[DFT (PBEsol)] Pd9TaMg2 (P4/mmm): volume of the conventional unit cell = 179.2 Å³, number of formula units Z = 1
[GFN1-xTB (tight binding)] Al4InNAs4 (Imm2): volume of the conventional unit cell = 399.8 Å³, number of formula units Z = 2, volume per atom = 19.99 Å³
[SevenNet-l3i5 (machine-learned potential)] GaB2P2Sb (P3m1): volume of the conventional unit cell = 98.44 Å³, number of formula units Z = 1, volume per atom = 16.41 Å³
[MACE-MPA-0 (machine-learned potential)] AlZn2Ba4 (R-3m): volume of the conventional unit cell (hexagonal axes, Z = 3) = 826.5 Å³